DFT results

DFT (r2SCAN) run on SrWO4 [Cmc21] finished: unit cell volume (Z = 4) = 323.5 Å³
DFT (LDA) run on ZrSe₂ [No. 14] finished: unit cell volume = 266.2 Å³, number of formula units Z = 4, volume per atom = 22.18 Å³
PET-OMat-S (machine-learned potential) run on Co₃Sr₂O₅ [No. 65] finished: unit cell volume = 280.8 Å³, number of atoms in the cell = 20
r2SCAN+D4 run on powellite (MoCaO₄) finished: volume of the conventional unit cell = 307.4 Å³, number of formula units Z = 4, volume per atom = 12.81 Å³
DFT (LDA) run on GeTe₂ [No. 186] finished: unit cell volume = 155.6 Å³, number of formula units Z = 2, volume per atom = 25.93 Å³
DFT (PBEsol) run on zinc blende TaC finished: unit cell volume = 110.0 Å³, number of atoms in the cell = 8
hybrid DFT (HSE06) run on NiCoTi₂Ge₂ [No. 26] finished: volume of the conventional unit cell (Z = 2) = 162.0 Å³
PBEsol+U+D3 run on Ag₂O₃ [No. 43] finished: conventional cell volume (Z = 8) = 482.4 Å³
DFT (PBEsol) run on Na4ReN2S [P4/mmm] finished: volume of the conventional unit cell = 133.0 Å³, number of atoms in the cell = 8, volume per atom = 16.63 Å³
DFT (r2SCAN) run on Cu₃Co₂Pt [No. 6] finished: cell volume (Z = 1) = 73.19 Å³
RPBE run on Li₂CO₃ [No. 12] finished: volume of the conventional unit cell = 234.8 Å³, number of formula units Z = 4, volume per atom = 9.785 Å³
DFT (r2SCAN) run on K2Gd4Cu4S9 [C2/m] finished: unit-cell volume (38 atoms) = 822.7 Å³
SevenNet-l3i5 (machine-learned potential) run on GaNi₂Nd₂ [No. 71] finished: conventional cell volume (Z = 2) = 200.0 Å³
DFT (r2SCAN) run on GeAs [No. 12] finished: unit cell volume = 652.1 Å³, number of atoms in the cell = 24, volume per atom = 27.17 Å³
r2SCAN+rVV10 run on WNbSe₂Te₂ [No. 156] finished: unit cell volume = 143.9 Å³, number of formula units Z = 1, volume per atom = 23.98 Å³
r2SCAN+U run on NiCu₃O₄ [No. 2] finished: unit-cell volume = 393.2 Å³, number of formula units Z = 5